PdAgZn5 (Imma, #74) by r²SCAN -> formation energy per atom -0.18 eV atom⁻¹
SiB2O5 (P212121) by r²SCAN -> shear modulus μ 94 GPa, modulus of elasticity in tension 223 GPa
BaCuSi2P3 (P21/m) by r2SCAN with spin–orbit coupling (remark: The undoped crystal's own electrons and holes change the coefficient by 10 μV/K or more up to 10¹⁸ per cm³ at 900 K, and the second set's often at heavier doping and lower temperature too. Those values hang on the gap, and on giving electrons and holes the same relaxation time. r2SCAN usually makes a gap too narrow. HSE06 gives these bands a gap of 1.13 eV) -> undoped Seebeck coefficient at 600 K -152 μV/K, undoped Seebeck coefficient at 900 K -117 μV/K
SrRhPdO6 (P312, #149) by PET-OMat-S (machine-learned potential) -> Hill-averaged shear modulus GH 34.92 GPa, Young's modulus E in the Hill approximation 92.82 GPa, elastic modulus C11 172.8 GPa, elastic modulus C12 94.06 GPa, elastic modulus C13 58.91 GPa, elastic modulus C33 98.37 GPa